YbAl3 (space group Pm-3m) / time-dependent r²SCAN / main EELS peak energy (TDDFT) 15.5 eV
ThPb (space group Fm-3m) / time-dependent LDA / main EELS peak energy (TDDFT) 13.5 eV
chromium dichloride (space group P42/mnm) / time-dependent LDA / main EELS peak energy (TDDFT) 22.0 eV
elpasolite Cs2NaBiBr6 / time-dependent LDA / main EELS peak energy (TDDFT) 18.8 eV
Ir3Si (space group I4/mcm) / time-dependent LDA / main EELS peak energy (TDDFT) 29.6 eV
LiCl3 (space group Pnma) / time-dependent r²SCAN / main EELS peak energy (TDDFT) 20.8 eV
Li2SeCl6 (space group P-31m) / time-dependent LDA / main EELS peak energy (TDDFT) 22.6 eV
Y2In (space group P63/mmc) / time-dependent LDA / main EELS peak energy (TDDFT) 12.6 eV
Os2PtBe (space group F-43m) / time-dependent r²SCAN / main EELS peak energy (TDDFT) 29.3 eV
polonium(IV) chloride (space group I41/amd) / time-dependent LDA / main EELS peak energy (TDDFT) 21.2 eV